Simulation summary

strontium copper arsenide (Sr2Cu3As4) (P-4m2) / DFT-r2SCAN / distance to the convex hull 13 meV atom⁻¹ / cohesion energy 3.62 eV atom⁻¹ / density of states at the Fermi level 0.18 per eV per atom / unenhanced Sommerfeld coefficient γ 3.87 mJ/(mol K²) / mass density 6.09 g/cm3
scandium hafnium nitride (Sc5Hf3N8) (R-3m) / a learned potential, harmonic, on a structure that the potential relaxed and DFT didn't / upper edge divided by lower edge of the lowest-frequency gap in the phonon spectrum computed with a machine-learning force field (1 without a gap) 1.2 / ZPE (MLIP) 69.9 meV atom⁻¹ / vibrational contribution to the entropy at T = 298 K (ML potential) 262 J/(mol K)
Ta3Co5B2 (P4/mbm) / DFT-r2SCAN / phonon entropy at 50 K 15 J/(mol K) / phonon entropy at 100 K 68 J/(mol K) / phonon entropy at 200 K 174 J/(mol K) / phonon entropy at 298 K 254 J/(mol K) / phonon entropy at 600 K 415 J/(mol K) / phonon entropy at 1000 K 539 J/(mol K)
NaBa3PdO6 (R-3c) / DFT-r2SCAN / heat capacity Cv at 50 K 54 J/(mol K) / heat capacity Cv at 100 K 122 J/(mol K) / heat capacity Cv at 200 K 204 J/(mol K) / heat capacity Cv at 298 K 236 J/(mol K) / heat capacity Cv at 600 K 264 J/(mol K) / heat capacity Cv at 1000 K 271 J/(mol K)
lanthanum ruthenium silicide (LaRuSi) (P4/nmm) / DFT-PBEsol / lowest zone-center optical phonon frequency (negative if imaginary) 98.76 1/cm / coefficient of linear expansion at 300 K averaged over the three principal axes 6.116 ppm/°C / thermodynamic Grüneisen parameter γth at 300 K 0.703 / molar heat capacity at constant pressure and 300 K 70.11 J/(mol K) / S at 298.15 K 96.96 J/(mol K)
Cu2Ag6Zn3Si2 (I-43m) / first-order quasi-harmonic phonons in HSE06 (with r2SCAN's k-mesh correction) / orientationally averaged CLTE at T = 300 K calculated with HSE06 21.7 ppm/°C / Grüneisen γ (300 K, HSE06) 2.34 / HSE06 thermal pressure coefficient at 300 K 5.99 MPa/K / Reuss bound on the bulk modulus at 300 K calculated with the HSE06 hybrid functional 85.1 GPa / Cp(300 K) from HSE06 326 J/(mol K) / HSE06 volume at 300 K including vibrational effects 15.85 A^3/atom
CdI2-type HfTe2 / r2SCAN+rVV10 / phonon entropy at 50 K 22.2 J/(mol K) / phonon entropy at 100 K 57.3 J/(mol K) / phonon entropy at 200 K 103.8 J/(mol K) / phonon entropy at 298 K 132.6 J/(mol K) / phonon entropy at 600 K 184.2 J/(mol K) / phonon entropy at 1000 K 222.3 J/(mol K)
intermetallic BaYPd2In4 (Amm2) / DFT-r2SCAN / distance to the convex hull 76 meV atom⁻¹ / cohesion energy 3.65 eV atom⁻¹ / density of states at the Fermi level 0.43 per eV per atom / unenhanced Sommerfeld coefficient γ 8.08 mJ/(mol K²) / mass density 7.72 g/cm3
ordered Hg0.5Mg0.5S (P3m1) / PET-OMAD-S (machine-learned potential) / S at 298.15 K 71.24 J/(mol K)
titanium zinc antimonide (Ti5ZnSb3) (P63/mcm) / DFT-r2SCAN / distance to the convex hull 0.0 meV atom⁻¹ / cohesion energy 4.19 eV atom⁻¹ / density of states at the Fermi level 0.46 per eV per atom / unenhanced Sommerfeld coefficient γ 9.72 mJ/(mol K²) / mass density 6.99 g/cm3 / formation enthalpy with spin-orbit coupling -0.577 eV atom⁻¹
V2Pt3S4Se6 (P3m1), +0.75% biaxial strain in the (0001) plane / PBEsol+DMFT / linear specific heat coefficient γ 128.41 mJ/(mol K²)
amorphous silicon-boron-hydrogen (39 at.% Si, 45 at.% B and 16 at.% H, 1.946 g/cm3) / r2SCAN+rVV10 (remark: a learned potential made the glass) / S_vib(300 K) 1.48 k_B per atom / zero-point energy (ZPE) 116 meV atom⁻¹
Ga2Al2N3P (Cmm2) / DFT-r2SCAN / lowest zone-center optical phonon frequency (negative if imaginary) 156.4 1/cm / coefficient of linear expansion at 300 K averaged over the three principal axes 4.284 ppm/°C / thermodynamic Grüneisen parameter γth at 300 K 0.873 / molar heat capacity at constant pressure and 300 K 145.68 J/(mol K) / S at 298.15 K 129.52 J/(mol K)
amorphous Fe63B14Co13Ta10 / DFT-r2SCAN (remark: a learned potential made the glass) / S_vib(300 K) 3.34 k_B per atom / zero-point energy (ZPE) 43.0 meV atom⁻¹
BaCu3Si2 (C2/m) / DFT-r2SCAN / distance to the convex hull 66 meV atom⁻¹ / cohesion energy 4.08 eV atom⁻¹ / density of states at the Fermi level 0.33 per eV per atom / unenhanced Sommerfeld coefficient γ 4.74 mJ/(mol K²) / mass density 5.62 g/cm3
MgCo2BiO6 (R3), -2% biaxial strain in the (0001) plane / PBEsol+DMFT / linear specific heat coefficient γ 13.51 mJ/(mol K²)